Calculated properties

formula	symmetry	system	method	remark	result	measured
Y2AlInO6	P21/c	-	MACE-MPA-0+D3(BJ) (machine-learned potential)	-	volume 11.7 Å³ per atom	-
Fr3LuF6	I4/m	-	r2SCAN meta-GGA	-	energy above hull 0.0 meV/atom; density 6.53 g/cm³; formation energy with spin-orbit coupling -3.492 eV/atom	-
S	P42/mnm	P = 4 GPa	TPSS	doubtful	density of states within about 0.2 eV of the Fermi level 0.517 states/eV per atom; mean Fermi velocity 5.776 10⁵ m/s	-
Dy2OS2	Pnma	fluorine dopant on an oxygen site (F_O)	DD-RSH-CAM	further charges may be stable; 4f levels left out	transition level above valence band (+1/0) 3.57 eV; transition level below conduction band (+1/0) 0.03 eV	-
Fe2Pt	Cmmm	-	HISS	doubtful: it relaxed to a cell whose proportions differ from the given one's by over 8%	volume 14.4 Å³ per atom	-
Sr2RhSbO6	P21/c	-	r2SCAN meta-GGA	-	mean longitudinal polar phonon 56 meV	-
AgAuF3	P21/c	-	HSE06 hybrid DFT	-	calculated least direct gap 2.22 eV; calculated band gap with spin-orbit coupling 2.06 eV; calculated least direct gap with spin-orbit coupling 2.20 eV	-
Cs4RbCuSb2	R-3m	-1% [1-100] uniaxial strain	DFT (PBEsol)	-	energy relative to the unstrained cell 0.152 meV/atom; uniaxial stress, positive in tension -0.102 GPa	-
Ag2TiO3	P-1	-	r2SCAN+U	-	magnetic moment 0.00 μB per atom	-
CuIn2GeO6	P1	-	r2SCAN+U	-	largest spin moment within a sphere 0.72 μB	-
FePa2GeO8	Cmmm	-	HSE06 hybrid DFT	-	sizes of the largest moments within atomic spheres (Fe) 3.37 μB	-
SrLiZn2Ga	Imm2	-	DFT (PBEsol)	-	density of states within about 0.2 eV of the Fermi level 0.549 states/eV per atom; Drude plasma energy (mean over directions) 5.397 eV; resistivity times mean free path, ρλ (mean over directions) 11.75 10⁻¹⁶ Ω m²	-
Dy3AgGeS7	P63	Mg on Dy's site	r2SCAN with HSE06 band edges	further charges may be stable	unpaired electrons outside 4f shells (charge 0) 1; unpaired electrons outside 4f shells (charge -1) 0.00	-
NiAu2GaO6	C2/c	-	r2SCAN+U	-	bulk over shear modulus 2.38; longitudinal sound speed 5.20 km/s; transverse sound speed 2.70 km/s; mean sound speed 3.02 km/s; Debye temperature 401 K; minimum lattice thermal conductivity 1.2 W/(m K)	-
Ca6HfS8	Fm-3m	electrons	HSE06 with spin–orbit coupling	-	Seebeck coefficient at 600 K (doping 1e+18 per cm³) -621 μV/K; Seebeck coefficient at 600 K (doping 1e+19 per cm³) -424 μV/K; Seebeck coefficient at 600 K (doping 1e+20 per cm³) -234 μV/K; Seebeck coefficient at 600 K (doping 1e+21 per cm³) -85 μV/K	-
Nb2MnCu9	P4/mmm	on the lattice of Nb2MnPt9	DFT (PBEsol)	-	mean distance to the nearest neighbour 2.717 Å; mean distance from the Cu site to its 12 nearest neighbours 2.781 Å	-
V5IrSi2	P-4m2	-	DFT-LDA	doubtful: it includes the strain energy of another functional's geometry	formation energy -0.63 eV per atom	-
CaPTe3	P21/c	-	r2SCAN+rVV10	-	hole mass (at 15° from the normal to the ab plane) 0.53 m_e; hole mass (along b) 2.1 m_e; hole mass (at 15° from a) 2.7 m_e	-
KLaIn2Br6	R3	-	PET-OMat-S (machine-learned potential)	-	lowest optical phonon at the zone centre (negative if imaginary) 31.81 cm⁻¹	-
InAlN2	R-3m	P = 12 GPa	r2SCAN0	-	calculated band gap 4.71 eV	Al0.5In0.5N (alloy, wurtzite, P63mc): optical gap 2.56 eV (film, sputtered on sapphire, degenerate n-type 10^20-10^21 cm-3, Burstein-Moss shifted)
W2C	P-31m	temperature: 300 K	r2SCAN meta-GGA	-	cubic forces at classical thermal displacements percent of harmonic 13; four phonon percent of heat carrying phonons scattering 8; tunnelling percent of conductivity 1	-
Rb2CaCu3F12	C2/m	-	r2SCAN meta-GGA	-	states at the Fermi level 0.22 per eV per atom	-
La2Fe3Sn5	C2/m	-	r2SCAN meta-GGA	-	mean Bader charge (La) 1.42 e; mean Bader charge (Fe) -0.10 e; mean Bader charge (Sn) -0.51 e	-
L10 CoPt	-	Bi in dilute solid solution	r2SCAN meta-GGA	it replaces Co	heat of solution at saturation 1.66 eV; change of volume 14.7 Å³ per solute atom	-